{"compound": "yttrium cobalt oxide (Y₃CoO₆)", "space_group": "No. 36", "method": "r2SCAN meta-GGA", "unit-cell volume (40 atoms) [Å³]": 529.6, "volume per atom [Å³]": 13.24}
{"compound": "CdIn2O4", "space_group": "Pnma", "method": "DFT-LDA", "unit cell volume [Å³]": 338.8, "number of atoms in the cell": 28}
{"compound": "rhenium technetium aluminum boride (ReTcAlB₂)", "space_group": "No. 63", "method": "r2SCAN meta-GGA", "conventional cell volume [Å³]": 210.2, "number of formula units Z": 4, "volume per atom [Å³]": 10.51}
{"compound": "ordered Mg₀.₅Cd₀.₅Se", "space_group": "No. 160", "method": "SevenNet-0 (machine-learned potential)", "cell volume (hexagonal axes) [Å³]": 340.9, "number of atoms in the cell": 12}
{"compound": "BaCaZnP2", "space_group": "Cmc21", "method": "r²SCAN+rVV10", "unit cell volume (20 atoms) [Å³]": 490.0, "volume per atom [Å³]": 24.50}
{"compound": "magnesium cadmium sulfide (MgCd₂S₃)", "space_group": "No. 119", "method": "PET-OMAD-S (machine-learned potential)", "unit cell volume (12 atoms) [Å³]": 287.6}
{"compound": "AsSbSiZn", "space_group": "No. 9", "method": "HSE06 hybrid DFT", "unit-cell volume [Å³]": 391.4, "number of formula units Z": 4, "volume per atom [Å³]": 24.46}
{"compound": "hafnium titanium aluminum boride (HfTi₂AlB)", "space_group": "No. 123", "method": "r²SCAN+SOC", "cell volume V [Å³]": 82.53, "number of atoms in the cell": 5, "volume per atom [Å³]": 16.51}
{"compound": "MoNb₄SSe₉", "space_group": "No. 160", "method": "r²SCAN+rVV10", "conventional cell volume (hexagonal axes) [Å³]": 979.6, "number of atoms in the cell": 45}
{"compound": "tin oxide (SnO)", "space_group": "No. 14", "method": "r²SCAN+rVV10", "unit-cell volume [Å³]": 152.7, "number of atoms in the cell": 8}
{"compound": "tin silicide (SnSi₇)", "space_group": "No. 25", "method": "PET-OMAD-S (machine-learned potential)", "volume of the unit cell [Å³]": 172.1, "number of formula units Z": 1}
{"compound": "Ti-Pt-Au compound TiPtAu", "space_group": "No. 129", "method": "HSE06 hybrid DFT", "unit-cell volume (6 atoms) [Å³]": 96.36}